ordered Ga0.25Al0.75As (#215) | r2SCAN | vibrational entropy at 50 K 5.0 J/(mol K) | vibrational entropy at 100 K 16.8 J/(mol K) | vibrational entropy at 200 K 39.2 J/(mol K) | vibrational entropy at 298 K 56.0 J/(mol K) | vibrational entropy at 600 K 88.8 J/(mol K) | vibrational entropy at 1000 K 113.8 J/(mol K)
In5Bi2 (C2/m) | r²SCAN+rVV10 | hull distance 41 meV/atom | E_coh 2.60 eV/atom | DOS at EF 0.44 per eV per atom | Sommerfeld parameter γ from the bare DOS at EF 7.28 mJ/(mol K²) | theoretical density 8.06 g/cc | formation energy E_f calculated with spin–orbit coupling (SOC) 0.020 eV/atom
Zr4NiS8 (C2/m) | PBEsol+DMFT | γel 11.87 mJ/(mol K²)
Ta3Cu (Cmmm) | PBEsol | softest optical mode frequency at q = 0 (negative if unstable) 64.82 cm⁻¹ | average linear CTE at 300 K 7.947 ppm/°C | macroscopic Grüneisen parameter at 300 K 1.863 | isobaric heat capacity Cp at T = 300 K 99.76 J/(mol K) | S(298.15 K) 153.44 J/(mol K)